First-principles data

Crystal; Symmetry; Theory; Result
RbKZrBr6; P-31c, No. 163; r2SCAN+rVV10; Br 4p-band center vs. VBM (occupied states) -1.20 eV
RbLuCdTe3; Cmcm, No. 63; r2SCAN+rVV10; "Cd 4d-band center vs. VBM (occupied states) -8.65 eV; 5s-projected electron count per Te site in the occupied bands 1.8; Te 5s-band center vs. VBM (occupied states) -10.60 eV; 5p-projected electron count per Te site in the occupied bands 4.8; Te 5p-band center vs. VBM (occupied states) -1.98 eV"
RbCaLaBr6; P-31c, No. 163; r2SCAN+rVV10; Br 4p-band center vs. VBM (occupied states) -0.84 eV
Cs3LiCe2Se6; C2/m, No. 12; r2SCAN+rVV10; Se 4p-band center vs. VBM (occupied states) -0.99 eV
K2SnSb2Se6; P-3, No. 147; r2SCAN+rVV10; "Sb 5s-band center vs. VBM (occupied states) -8.39 eV; 5p-projected electron count per Sb site in the occupied bands 2.6; 4p-projected electron count per Se site in the occupied bands 4.6; Se 4p-band center vs. VBM (occupied states) -2.05 eV"
MnPaSe3; Cmcm, No. 63; DFT-r2SCAN; Se 4p-band center vs. VBM (occupied states) -3.64 eV
Fr2AuSbCl6; Fm-3m, No. 225; r2SCAN+rVV10; Cl 3p-band center vs. VBM (occupied states) -3.85 eV
K2Cu2NpTe4; C2/m; r2SCAN+rVV10; "Np 5f-band center vs. VBM (occupied states) -1.28 eV; 5s-projected electron count per Te site in the occupied bands 1.7; Te 5s-band center vs. VBM (occupied states) -11.04 eV; 5p-projected electron count per Te site in the occupied bands 4.7; Te 5p-band center vs. VBM (occupied states) -2.62 eV"
TlCdTeCl; P3m1, No. 156; r2SCAN+rVV10; "Te 5s-band center vs. VBM (occupied states) -10.32 eV; 5p-projected electron count per Te site in the occupied bands 4.9; Te 5p-band center vs. VBM (occupied states) -1.48 eV; 3p-projected electron count per Cl site in the occupied bands 5.5; Cl 3p-band center vs. VBM (occupied states) -2.94 eV"
RbSnP; P63mc; r2SCAN+rVV10; P 3p-band center vs. VBM (occupied states) -2.63 eV
Tl2AgSrCl5; Cmc2_1, No. 36; r2SCAN+rVV10; Cl 3p-band center vs. VBM (occupied states) -2.22 eV
Cs2PuBr6; Fm-3m, No. 225; r2SCAN+U; Br 4p-band center vs. VBM (occupied states) -1.21 eV